Simulation summary

| crystal | symmetry | theory | result |
|---|---|---|---|
| RbCrSnS4 | #6 | r2SCAN+rVV10, with PBEsol+U's ε∞ | highest phonon frequency at Γ with the non-analytical term correction 368 cm-1; greatest of the three principal refractive indices 2.71 |
| Mg3MnSe4 | #215 | r2SCAN+rVV10, with HSE06's ε∞ | highest phonon frequency at Γ with the non-analytical term correction 339 cm-1 |